Calculated properties

* ScNi4P2 [P42/mnm], (221) surface, non-spin-polarized: r2SCAN meta-GGA γ_surf 1.78 J m-2
* CaAuAs [P63/mmc]: r2SCAN meta-GGA modulus of elasticity in shear 32 GPa, Young's modulus 84 GPa